{"formula": "Mg3Cd5Se16", "sg": "P1", "case": "temperature: 300", "xc": "Boltzmann equation in r2SCAN+rVV10", "r2SCAN BTE lattice thermal conductivity at 300 K, averaged over x, y and z [W/(m·K)]": 1.45, "κ_lat along the lowest-conductivity axis (T = 300 K, BTE, r²SCAN) [W/(m·K)]": 1.37, "anisotropy factor κ_lat(max)/κ_lat(min) at T = 300 K from the BTE with the r2SCAN meta-GGA": 1.12, "mean relative phonon linewidth at 300 K (BTE, r2SCAN) [%]": 2.72, "off-diagonal share of the lattice thermal conductivity at 300 K from r2SCAN Boltzmann transport [%]": 16.70}
{"formula": "AlS", "sg": "P2/m", "case": "temperature: 300", "xc": "Boltzmann equation in r2SCAN", "r2SCAN BTE lattice thermal conductivity at 300 K, averaged over x, y and z [W/(m·K)]": 10.64, "smallest principal value of the lattice thermal conductivity tensor at 300 K calculated with the r²SCAN functional [W/(m·K)]": 1.45, "lattice thermal conductivity anisotropy κ_max/κ_min at 300 K (r2SCAN)": 13.8, "mean phonon Γ/ω (r2SCAN, 300 K) [%]": 0.8, "off-diagonal share of the lattice thermal conductivity at 300 K from r2SCAN Boltzmann transport [%]": 3.01}